DFT (PBEsol) gives LiAsF6 (Fm-3m) (in the unit cell of LiPF6) a min. optical phonon freq. at Γ (imag. as negative) of -91.28 cm⁻¹.
r2SCAN meta-GGA gives Mo3IrB3 (Cmcm) an average interband dielectric loss factor ε″ over the 800–2500 nm band of 60.